Simulation summary

When Na3SnSi3O9F (C2/m, #12) (at 300 K) is calculated with r2SCAN meta-GGA, the intragrain lattice thermal conductivity along a for a grain size of 100 nm is 2.1 W m⁻¹ K⁻¹, the κL along b in a single 100 nm grain is 1.8 W m⁻¹ K⁻¹ and the c-axis κph within one 100 nm crystallite is 2.2 W m⁻¹ K⁻¹.
When La2RuRh4B4 (Fmmm, #69) is calculated with r2SCAN meta-GGA, the elastic constant C11 is 375 GPa, the elastic constant C12 is 114 GPa, the elastic constant C13 is 104 GPa, the elastic constant C22 is 296 GPa, the elastic constant C23 is 133 GPa and the elastic constant C33 is 351 GPa.
We ran r2SCAN+rVV10 on a film of orthorhombic Pd7Se4 (010) on hexagonal BN (0001) (remark: this method failed a lab check: work of separation) and found that its work of separation is 0.546 J/m².
When Ru4Fe2NiAl7 (C2/m, #12) is calculated with DFT (PBEsol), the longitudinal sound speed in the polycrystalline material is 6.792 km/s, the vt (polycrystal) is 3.804 km/s and the Debye temperature from elastic constants is 541.7 K.
When F substituting for O in SrCa4O5 (C2/m, #12) (site 4i at 0.4 0 0.11, in the growth that favours it most) is calculated with r2SCAN with HSE06 band edges (remark: further charges may be stable), the defect formation energy E^f for a mid-gap Fermi level is -0.83 eV.
We ran HSE06 with spin–orbit coupling on Cu2ZnSiSe4 (I-42m) and found that its a-axis Seebeck coefficient αa (undoped, T = 900 K) is -535 uV/K and its Sc (undoped, 900 K) is -526 uV/K.
We ran HSE06 with spin–orbit coupling on the In0.625Al0.375As0.9375Sb0.0625–Al0.875Ga0.125Sb heterointerface, coherently strained to (001)-oriented GaSb and found that its conduction-band offset (Al0.875Ga0.125Sb minus In0.625Al0.375As0.9375Sb0.0625) is 0.938 eV, its valence-band offset (In0.625Al0.375As0.9375Sb0.0625 minus Al0.875Ga0.125Sb) is -0.285 eV, its computed energy gap of In0.625Al0.375As0.9375Sb0.0625 is 0.742 eV and its computed energy gap of Al0.875Ga0.125Sb is 1.39 eV.
We ran r2SCAN+rVV10 on a film of monoclinic AlGa3N4 (010) [wurtzite (11-20)] on hexagonal MoSe2 (0001) and found that its work of separation is 0.382 J/m², its shortest nearest-neighbor distance across the interface is 3.00 Å and its interface dipole is 0.346 eV.
When Ta4W5 (I4/mmm) is calculated with r2SCAN meta-GGA, the modulus of elasticity in shear is 94 GPa and the tensile modulus is 251 GPa.
We ran r2SCAN meta-GGA on Ca2NBr (R-3m, #166) (at 600 K) and found that its 3rd-order/2nd-order force ratio in percent for thermal displacements with classical statistics is 22, its four-phonon percentage of the total scattering rate of heat-carrying phonons is 15 and its wave-like tunneling share of κL in percent is 9.
We ran r2SCAN meta-GGA on half-Heusler ScNiSb (F-43m) (remark: signs depend on the cell's orientation) and found that its Pockels coefficient r41 is 1.35 pm/V.
We ran PET-OMAD-S (machine-learned potential) on ScTlSe2 (P63/mmc) and found that its G_Hill is 24.86 GPa, its VRH-averaged elastic modulus E is 63.38 GPa, its C11 is 75.95 GPa, its C12 is 29.05 GPa, its C13 is 31.23 GPa and its C33 is 89.01 GPa.
When Ca4Cu3Sb8 (P-4m2, #115) is calculated with r2SCAN+rVV10, the shortest Cu–Sb bond length is 2.51 Å, the dNN(Sb–Sb) is 3.06 Å, the shortest Ca–Cu bond length is 3.19 Å and the shortest Ca–Sb bond length is 3.22 Å.
When Fe8AsS7 (P4mm, #99) is calculated with r2SCAN meta-GGA, the ΔEf is -0.45 eV/atom.
When K2NiPbO4 (P2/m, #10) (no spin) is calculated with r2SCAN meta-GGA, the a-axis length is 5.449 Å, the b-axis lattice constant is 3.456 Å, the lattice parameter c is 6.235 Å, the calculated density is 6.013 g/cm^3 and the average distance from each atom to its closest neighbor is 2.187 Å.
When Bi2MgTe4 (C2/m, #12) is calculated with r2SCAN+rVV10, the calculated density is 6.85 g/cm^3, the decomposition energy ΔEd (compound minus competing phases) is 43 meV per atom and the cohesive energy per atom is 2.86 eV/atom.
We ran r2SCAN+rVV10 on C15H11I2MnN3 (C2/c, #15) and found that its E_above_hull is 183 meV per atom, its cohesive energy per atom is 5.15 eV/atom, its calculated density is 2.31 g/cm^3 and its formation enthalpy with spin-orbit coupling is -0.081 eV/atom.
We ran r2SCAN meta-GGA on Pd2CuSn (Fm-3m) and found that its elastic constant C11 is 161 GPa, its elastic constant C12 is 158 GPa and its elastic constant C44 is 74.4 GPa.
When electrons in the conduction band of cubic GeTe is calculated with r2SCAN with spin–orbit coupling (remark: The undoped crystal's own electrons and holes change the coefficient by 10 μV/K or more up to 10¹⁹ per cm³ at 300 K, up to 10²⁰ at 600 K and up to 10²⁰ at 900 K, and the second set's often at heavier doping and lower temperature too. Those values, of which some even have their sign reversed, hang on the gap, and on giving electrons and holes the same relaxation time. r2SCAN can close a real gap. HSE06 gives these bands a gap of 0.29 eV), the Seebeck coefficient at 600 K and a carrier concentration of 1e+18 cm⁻³ is 59 uV/K, the Seebeck coefficient at 600 K and a carrier concentration of 1e+19 cm⁻³ is -29 uV/K, the Seebeck coefficient at 600 K and a carrier concentration of 1e+20 cm⁻³ is -202 uV/K and the Seebeck coefficient at 600 K and a carrier concentration of 1e+21 cm⁻³ is -108 uV/K.
When a (021)-oriented surface of LuBiO4 (C2/c, #15) (outermost layer a half layer of O, subsurface a half layer of O and O) is calculated with r2SCAN meta-GGA, the surface relaxation Δz of the outer O atoms (relative to the slab center, outward positive) is -1.00 Å.
When a neutral Al vacancy defect (site 2 of 4) in TiAg2Al9 (P4/mmm, #123) (48-atom cell, from the pure elements) is calculated with DFT (PBEsol), the formation enthalpy is 0.48 eV.
When VPd6Zn (P4/mmm, #123) is calculated with r2SCAN meta-GGA (remark: metallic, and in good metals electrons carry most of the heat), the bulk-to-shear modulus ratio is 2.73, the longitudinal sound velocity is 4.96 km/s, the shear wave velocity is 2.46 km/s, the vm is 2.76 km/s, the Debye temperature θD is 337 K and the κph,min is 0.93 W m⁻¹ K⁻¹.
When a-Hf-Ta-Zr-O (cation ratio Hf:Ta:Zr = 57:29:14) is calculated with r2SCAN+rVV10 (remark: a learned potential made the glass), the average Hf Born effective charge Z* is 5.10 e, the average O Born effective charge Z* is -2.51 e, the average Ta Born effective charge Z* is 5.90 e and the average Zr Born effective charge Z* is 5.21 e.
We ran MACE-MPA-0 (machine-learned potential) on La4Bi3Te (P2/c, #13) (+1% biaxial strain in the (100) plane, other dimensions held) and found that its elastic strain energy is 2.469 meV per atom and its average in-plane normal stress (+ tensile, − compressive) is 1.069 GPa.
When Mg2RhCu3 (R-3m, #166) is calculated with r2SCAN meta-GGA, the ε2^inter(0.5 eV) is 54, the ε2^inter(0.75 eV) is 36, the ε2^inter(1 eV) is 27, the ε2^inter(1.25 eV) is 37, the ε2^inter(1.5 eV) is 33 and the ε2^inter(2 eV) is 23.
We ran r2SCAN meta-GGA on BaIrSi (P213) and found that its K0 is 84 GPa.
When Sc3Y2Ga2N7 (R3m) (+2.4% biaxial strain in the (0001) plane) is calculated with SevenNet-l3i5 (machine-learned potential), the average volume per atom is 12.4 A^3/atom.
When V4Cr3Ru2 (P-3m1, #164) is calculated with r2SCAN meta-GGA, the maximum ρλ over the transport axes is 32.5 ×10⁻¹⁶ Ω m².
We ran r2SCAN+SOC on Y3Si2 (P4/mbm, #127) and found that its average volume per atom is 23.9 A^3/atom.
When Pb4MgTiNb2O12 (Pmm2) is calculated with r2SCAN meta-GGA, the E_above_hull is 19 meV per atom, the cohesive energy per atom is 5.59 eV/atom, the calculated density is 8.03 g/cm^3 and the formation enthalpy with spin-orbit coupling is -2.296 eV/atom.
When Ag2Mo2O7 (P-1) is calculated with r2SCAN meta-GGA, the ΔEf is -1.60 eV/atom.
We ran r2SCAN with spin–orbit coupling on Cu2In2SeS3 (C2, #5) (remark: The undoped crystal's own electrons and holes change the coefficient by 10 μV/K or more up to 10¹⁹ per cm³ at 600 K and up to 10²⁰ at 900 K, and the second set's often at heavier doping and lower temperature too. Those values, of which some even have their sign reversed, hang on the gap, and on giving electrons and holes the same relaxation time. r2SCAN usually makes a gap too narrow. HSE06 gives these bands a gap of 1.09 eV) and found that its intrinsic S(300 K) along the σ_max axis is -320 uV/K, its intrinsic S(600 K) along the σ_max axis is -181 uV/K, its intrinsic S(900 K) along the σ_max axis is -124 uV/K, its Seebeck coeff. (intrinsic, 2nd most conductive direction, 300 K) is -388 uV/K, its Seebeck coeff. (intrinsic, 2nd most conductive direction, 600 K) is -159 uV/K and its Seebeck coeff. (intrinsic, 2nd most conductive direction, 900 K) is -110 uV/K.